DFT results

Crystal & Symmetry & System & Theory & Remark & Result \\
\hline
NdCo₂Ga₅ intermetallic & Immm & (110) slab, ISPIN = 1 & r2SCAN & - & E_surf 1.4 J m-2 \\
BaPd2Ga5 & Immm & - & r2SCAN & - & 44 component of the elastic stiffness tensor in Voigt notation 34.0 GPa; 55 component of the elastic stiffness tensor in Voigt notation 31.2 GPa; 66 component of the elastic stiffness tensor in Voigt notation 48.2 GPa \\
TiVC & Pnma & - & r2SCAN & - & (ρλ)_max (worst transport axis) 30.0 ×10⁻¹⁶ Ω m² \\
La₄RuSn₃ intermetallic & Pmm2 & - & r2SCAN & - & Sn 5s electron count per atom (filled states) 1.3; centroid of the occupied Sn 5s PDOS (EF = 0) -7.28 eV; Sn 5p electron count per atom (filled states) 2.8; centroid of the occupied Sn 5p PDOS (EF = 0) -2.06 eV \\
melt-quenched amorphous Zr₅₇Ir₂₆Ta₁₇ & - & - & r2SCAN & a learned potential made the glass; this method failed its lab check & κ_tot at 100 K 1.90 W/(m·K); κ_tot at 150 K 2.69 W/(m·K); κ_tot at 200 K 3.47 W/(m·K); κ_tot at 250 K 4.24 W/(m·K); κ_tot at 400 K 6.56 W/(m·K); κ_tot at 500 K 8.15 W/(m·K) \\
CrNi₆Pt₂ intermetallic & C2/m & - & r2SCAN & - & site-resolved magnetic moment (Cr) 2.65 μB; site-resolved magnetic moment (Pt) 0.21 μB \\
KC3O4N3 & C2/m & K vacancy, in equilibrium with the phases into which the crystal would decompose & r²SCAN with HSE06 band edges & further charges may be stable & E_form at the VBM (q = -1) 2.58 eV \\
barium strontium oxide BaSr₄O₅ & C2/m & - & r²SCANh & - & theoretical Eg 4.2 eV \\
TaVAl intermetallic & Imma & - & MACE-MPA-0 (machine-learned potential) & - & min. optical phonon freq. at Γ (imag. as negative) 81.47 1/cm \\
InNbRuS5 & I-4 & - & r²SCAN+rVV10 & - & maximum local magnetic moment 0.37 μB; saturation magnetization 0.00 T; energy of the lowest non-ferromagnetic order relative to the ferromagnetic state -5 meV per magnetic atom \\
pyrochlore thulium titanate & - & Mn-on-Ti substitution & r²SCAN with HSE06 band edges & further charges may be stable & unpaired-spin count for q = +3 0.00; unpaired-spin count for q = 0 3; unpaired-spin count for q = -1 4; unpaired-spin count for q = -2 5 \\
MgAu₂Ga₂ intermetallic & P6₃/mmc & - & r2SCAN & - & real dielectric function ε1(633 nm) -17; Im(ε) at 633 nm 17 \\
YLi₂SbTe₃Se & Pm & - & PET-OMAD-S (machine-learned potential) & - & heat of formation -1.0 eV/atom \\
hafnium selenide Hf₃Se₂ & I4/mmm & sheet, number of layers: 3 & rVV10 & - & cleavage energy 0.6 J m-2 \\
BeK₂Po₂ & Ibam & - & r²SCAN + spin-orbit coupling & - & SOC-induced valence-band spin splitting 0.00 meV; spin-splitting coefficient αVB 0.00 eV Å; energy separation of the spin-split conduction bands 0.00 meV; spin-splitting strength α in the conduction band 0.00 eV Å \\
strontium silver zinc germanide Sr₂AgZn₃Ge₄ & P4̄m2 & - & r2SCAN & - & optical absorption per unit volume of a small spherical particle in water between 400 and 700 nm 15 μm²/μm³; optical absorption per unit volume of a small spherical particle in water between 700 and 1350 nm 6.3 μm²/μm³ \\
Ti4SnTe8 & R-3m & - & HSE06 & - & theoretical E_LUMO − E_HOMO 0.000 eV \\
scandium monotelluride & P6₃/mmc & (101̄0) slab & r2SCAN & - & work function 3.5 eV \\
CaSrSeS & R3m & (213̄4) slab, CaSrSeS-terminated, with CaSrSeS beneath & r²SCAN+rVV10 & - & mean surface energy γ 0.82 J m-2; mean direction-averaged surface stress (tensile positive) 0.5 N/m \\
terbium tungsten carbide TbWC₂ & Pnma & - & r2SCAN & metallic, and in good metals electrons carry most of the heat & bulk/shear modulus ratio 1.80; longitudinal sound velocity 5.71 km s⁻¹; sound velocity vT (shear mode) 3.23 km s⁻¹; Debye-averaged speed of sound 3.59 km s⁻¹; ΘD 453 K; minimum lattice thermal conductivity κ_min 1.2 W/(m·K) \\
SrBaNBr & R3m & - & PBEsol & - & theoretical minimum direct energy gap 1.761 eV \\
ScNH₃Br₃ & P1̄ & - & r²SCAN+rVV10 & - & 45 component of the elastic stiffness tensor in Voigt notation 2.5 GPa; 46 component of the elastic stiffness tensor in Voigt notation -1.7 GPa; 56 component of the elastic stiffness tensor in Voigt notation -2.9 GPa \\
potassium sodium platinum fluoride KNaPtF₆ & P312 & - & HSE06 & - & theoretical Eg 5.1 eV \\
nickel rhodium arsenide NiRhAs₆ & C2/m & - & r2SCAN & - & Vzz(Ni) -1.79 ×10²¹ V/m²; asymmetry parameter of the electric field gradient at Ni 0.88; magnitude of e²qQ/h at the Ni site 7.02 MHz; highest ν_NQR(Ni) 3.94 MHz; Vzz(Rh) -1.94 ×10²¹ V/m²; asymmetry parameter of the electric field gradient at Rh 0.33 \\